Within hybrid HSE06, quasi-harmonic to first order, orthorhombic nickel difluoride (NiF2) (#60) is found to have a mean linear thermal expansion at 300 K by HSE06 of 10.7 10⁻⁶/K, a mean linear thermal expansion from 300 to 1000 K by HSE06 of 12.5 10⁻⁶/K, a mean Grüneisen parameter at 300 K by HSE06 of 1.09, a thermal pressure coefficient at 300 K by HSE06 of 3.43 MPa/K, a thermal expansion along a at 300 K by HSE06 of 13.2 10⁻⁶/K and a thermal expansion along b at 300 K by HSE06 of 10.6 10⁻⁶/K. In experiments on NiF2 (P42/mnm), the Grüneisen parameter is 0.88. In experiments on NiF2 (rutile, P42/mnm), the linear thermal expansion coefficient is 7.2 10⁻⁶/K (in the basal plane, 298 K).